DFT-PBE predicts that Pt2Mo-type Ni2V [#71] has a volume of the conventional unit cell (Z = 2) of 68.46 Å³ and a volume per atom of 11.41 Å³.

DFT-r2SCAN gives cubic Ni3S4Zn [#215] a volume of the conventional unit cell of 132.9 Å³ and a number of atoms in the cell of 8.

PET-OMat-S (machine-learned potential) predicts that tetragonal BaMgPb [#129] has a volume of the conventional unit cell (6 atoms) of 209.7 Å³.

r2SCAN+SOC gives CaRuGa2 [Pnma] a volume of the conventional unit cell of 300.8 Å³ and a number of atoms in the cell of 16.

SevenNet-0 (machine-learned potential) gives tetragonal calcium magnesium silicide [#129] a volume of the conventional unit cell (6 atoms) of 140.0 Å³.

PET-MAD-S 1.6 (machine-learned potential) predicts that Cd2GeS4 [I-4] has a volume of the conventional unit cell of 336.0 Å³ and a number of formula units Z of 2.

DFT-PBEsol predicts that CrPt2Ga [P4/mmm] has a volume of the conventional unit cell of 57.71 Å³, a number of atoms in the cell of 4 and a volume per atom of 14.43 Å³.

PBE+D3 gives fluorite-type cobalt disilicide a volume of the conventional unit cell (12 atoms) of 149.2 Å³ and a volume per atom of 12.43 Å³.

DFT-HSE06 gives orthorhombic AuNiSrZn2 [#63] a volume of the conventional unit cell of 397.7 Å³ and a number of atoms in the cell of 20.

DFT-r2SCAN gives orthorhombic CoPW [#62] a volume of the conventional unit cell of 143.4 Å³, a number of atoms in the cell of 12 and a volume per atom of 11.95 Å³.

DFT-r2SCAN gives orthorhombic LiMnP [#62] a volume of the conventional unit cell of 183.2 Å³ and a number of formula units Z of 4.

DFT-r2SCAN predicts that hexagonal lanthanum trialuminide [#194] has a volume of the conventional unit cell (8 atoms) of 198.6 Å³.

DFT-PBEsol gives monoclinic GeNiRhSi3 [#8] a volume of the conventional unit cell of 174.4 Å³ and a number of formula units Z of 2.

SevenNet-l3i5 (machine-learned potential) predicts that NbSe2F [P212121] has a volume of the conventional unit cell of 440.1 Å³ and a number of atoms in the cell of 16.

DFT-r2SCAN predicts that rhombohedral BaGa2O6Pb [#148] has a volume of the conventional unit cell (hexagonal axes) of 467.8 Å³ and a number of formula units Z of 3.

DFT-PBEsol predicts that tetragonal KLi2NaS2 [#99] has a volume of the conventional unit cell of 116.9 Å³ and a number of formula units Z of 1.

DFT-r2SCAN predicts that tetragonal GdOs4Ta5 [#83] has a volume of the conventional unit cell of 170.4 Å³, a number of formula units Z of 1 and a volume per atom of 17.04 Å³.

BEEF-vdW predicts that cubic Al2Ba [#227] has a volume of the conventional unit cell (Z = 8) of 615.8 Å³.

DFT-HSE06 gives tetragonal AgMnTe4Tl2 [#121] a volume of the conventional unit cell (Z = 2) of 581.5 Å³.

BEEF-vdW predicts that beta-MgPd3 [Pm-3m] has a volume of the conventional unit cell (Z = 1) of 64.48 Å³.

BEEF-vdW gives Ca2Au2Cu3 [C2/m] a volume of the conventional unit cell of 282.2 Å³ and a number of atoms in the cell of 14.

DFT-PBEsol gives orthorhombic Co5Ga6 [#71] a volume of the conventional unit cell (22 atoms) of 272.2 Å³ and a volume per atom of 12.37 Å³.

r2SCAN+rVV10 gives monoclinic CsP2Si3 [#12] a volume of the conventional unit cell (Z = 8) of 1165 Å³.

DFT-PBEsol gives tetragonal NTiV3 [#123] a volume of the conventional unit cell of 61.41 Å³, a number of formula units Z of 1 and a volume per atom of 12.28 Å³.